Computed values

1. ScCoRhSn (F-43m): DFT (r2SCAN) elastic tensor component C11 220 GPa, elastic tensor component C12 112 GPa, elastic tensor component C44 91.1 GPa
2. γ-CsPbCl3: r2SCAN+rVV10 elastic tensor component C11 34.6 GPa, elastic tensor component C12 16.9 GPa, elastic tensor component C13 22.3 GPa, elastic tensor component C22 45.6 GPa, elastic tensor component C23 19.1 GPa, elastic tensor component C33 23.6 GPa
3. Hf2Te (C2/m): DFT (r2SCAN) elastic tensor component C46 -0.2 GPa
4. Na3NpO4(OH)2·2H2O (P21/c): DFT (r2SCAN) elastic tensor component C44 13.5 GPa, elastic tensor component C55 17.3 GPa, elastic tensor component C66 11.8 GPa, elastic tensor component C15 -1.9 GPa, elastic tensor component C25 -2.7 GPa, elastic tensor component C35 -7.8 GPa
5. Y3Au2In4 (C2/m): DFT (r2SCAN) elastic tensor component C44 41.2 GPa, elastic tensor component C55 39.2 GPa, elastic tensor component C66 40.7 GPa, elastic tensor component C15 -8.3 GPa, elastic tensor component C25 -11.5 GPa, elastic tensor component C35 -13.1 GPa
6. Sr2Mn2O4Se (Pnma): DFT (r2SCAN) elastic tensor component C44 20.5 GPa, elastic tensor component C55 44.5 GPa, elastic tensor component C66 28.8 GPa
7. La3Co2In3 (C2/m): DFT (r2SCAN) elastic tensor component C44 46.8 GPa, elastic tensor component C55 6.4 GPa, elastic tensor component C66 35.8 GPa, elastic tensor component C15 12.7 GPa, elastic tensor component C25 -7.4 GPa, elastic tensor component C35 1.4 GPa
8. tetragonal Rb2TeBr6 (I4/m): r2SCAN+rVV10 elastic tensor component C16 -1.5 GPa
9. Ag2Zn3Al2 (C2/m): DFT (r2SCAN) elastic tensor component C46 -11.8 GPa
10. Ag2ZnNiF6 (P-1): r2SCAN+U elastic tensor component C24 -6.3 GPa, elastic tensor component C25 3.9 GPa, elastic tensor component C26 7.2 GPa, elastic tensor component C34 -7.1 GPa, elastic tensor component C35 6.6 GPa, elastic tensor component C36 -21.0 GPa
11. Mo5GeB2 (I4/mcm): DFT (r2SCAN) elastic tensor component C11 462 GPa, elastic tensor component C12 170 GPa, elastic tensor component C13 206 GPa, elastic tensor component C33 364 GPa, elastic tensor component C44 163 GPa, elastic tensor component C66 129 GPa
12. cubic double perovskite Ba2YBiO6: DFT (r2SCAN) elastic tensor component C11 255 GPa, elastic tensor component C12 65.0 GPa, elastic tensor component C44 65.1 GPa